1. Ag7AuGa2Sb (space group Cm, #8): MACE-MPA-0 (machine-learned potential) unit cell volume (Z = 2) 406.3 Å³, volume per atom 18.47 Å³
2. Cr2Re2O9 (space group Fdd2): PBE+U unit-cell volume 1285 Å³, number of atoms in the cell 104
3. WAg5Zn4 (space group P4/mmm, #123): r²SCAN unit cell volume 156.3 Å³, number of formula units Z 1
4. 4H-zinc monoselenide (space group P63mc, #186): SevenNet-0 (machine-learned potential) conventional cell volume 189.4 Å³, number of formula units Z 4
5. SrVF6 (space group R-3m, #166): r²SCAN volume of the unit cell (hexagonal axes) 303.6 Å³, number of atoms in the cell 24, volume per atom 12.65 Å³
6. Ni5RuAl3Te (space group P4/nmm, #129): HSE06 conventional cell volume (20 atoms) 297.6 Å³
7. Ag2SiTe3 (space group Cm, #8): r²SCAN+rVV10 cell volume (12 atoms) 359.2 Å³, volume per atom 29.94 Å³
8. CuPd2F6 (space group C2/m, #12): r²SCAN volume of the conventional unit cell 463.3 Å³, number of formula units Z 4
9. Mg2CdZnTe4 (space group Cm): LDA cell volume 507.1 Å³, number of formula units Z 2
10. SiGe (space group P63mc, #186): MACE-MPA-0 (machine-learned potential) conventional cell volume 261.2 Å³, number of formula units Z 6, volume per atom 21.77 Å³
11. TaTi2MoCo2 (space group Fmm2, #42): r²SCAN volume of the conventional unit cell 346.7 Å³, number of formula units Z 4
12. Sc3In2N5 (space group Immm, #71): GGA-PBEsol volume of the unit cell 234.2 Å³, number of formula units Z 2
13. Cd2Co12Si7 (space group P-6, #174): GGA-PBE volume of the unit cell 257.9 Å³, number of atoms in the cell 21, volume per atom 12.28 Å³
14. YbNiB4 (space group Pbam, #55): r²SCAN cell volume V 223.2 Å³, number of atoms in the cell 24, volume per atom 9.300 Å³
15. TiRu3 (space group P63/mmc): HSE06 unit cell volume (8 atoms) 110.0 Å³
16. VNbC2 (space group R-3m): PET-OMat-S (machine-learned potential) unit cell volume (hexagonal axes) 123.0 Å³, number of atoms in the cell 12
17. KMg2Cd2P3 (space group R-3m, #166): GGA-PBEsol cell volume (hexagonal axes, 24 atoms) 557.3 Å³, volume per atom 23.22 Å³
18. Ag2TlO4 (space group I41/a, #88): MACE-MPA-0 (machine-learned potential) volume of the conventional unit cell 373.8 Å³, number of atoms in the cell 28, volume per atom 13.35 Å³
19. HgCd2S3 (space group I-4m2, #119): LDA unit cell volume (12 atoms) 288.8 Å³
20. GeTaO4 (space group Cmcm, #63): r²SCAN conventional cell volume (Z = 8) 637.9 Å³
21. Bi4MgTe7 (space group P-3m1, #164): r²SCAN+rVV10 unit cell volume (Z = 1) 403.0 Å³, volume per atom 33.58 Å³
22. RbCu2TaS4 (space group C2/m, #12): r²SCAN unit cell volume (Z = 2) 344.8 Å³, volume per atom 21.55 Å³
23. CsTbCdSe3 (space group Cmcm, #63): optB88-vdW cell volume (24 atoms) 757.4 Å³
24. In3NPAs (space group P3m1): PET-MAD-S 1.6 (machine-learned potential) volume of the unit cell (6 atoms) 137.3 Å³, volume per atom 22.89 Å³